First-principles data

| Compound | Space group | Method | Remark | Refractive index | Birefringence |
|---|---|---|---|---|---|
| Bi2ZnB2O7 (bismuth zinc oxyborate) | Pba2, orthorhombic | BLYP | of the electrons alone, at long wavelengths | 2.12 | 0.0872 |